Ge1 N2 O1 Ti1 [I4mm, #107]
functional: PBEsol
unit cell volume (Z = 2): 137.7 Å³

Au1 Nb6 Rh1 [Pm-3, #200]
functional: r2SCAN
unit cell volume (8 atoms): 139.1 Å³